Computed values

1. cubic scandium gallium nitride ScGa$_3$N$_4$ [P$\bar{4}$3m]: r²SCAN+SOC unit cell volume 96.93 Å³, number of formula units Z 1, volume per atom 12.12 Å³
2. tetragonal intermetallic InGaBi$_2$ [P$\bar{4}$m2]: DFT-LDA cell volume 136.7 Å³, number of formula units Z 1, volume per atom 34.17 Å³
3. orthorhombic N$_3$Cl [Cmc2$_1$]: DFT-LDA conventional cell volume 232.5 Å³, number of formula units Z 4, volume per atom 14.53 Å³
4. monoclinic strontium tantalum nitride Sr$_2$TaN$_3$ [C2/c]: r²SCAN unit cell volume 853.4 Å³, number of atoms in the cell 48
5. hexagonal palladium iridium silicide PdIrSi [P$\bar{6}$2m]: GGA-PBEsol unit-cell volume (Z = 3) 125.9 Å³
6. LiNd2WO6 [P21/c]: GGA-PBE unit cell volume 251.6 Å³, number of formula units Z 2
7. rhombohedral InSnPBr [R3m]: optB88-vdW unit cell volume (hexagonal axes, 12 atoms) 340.4 Å³
8. hexagonal magnesium cobalt phosphide MgCo$_6$P$_4$ [P$\bar{6}$m2]: MACE-MPA-0 (machine-learned potential) conventional cell volume (11 atoms) 124.1 Å³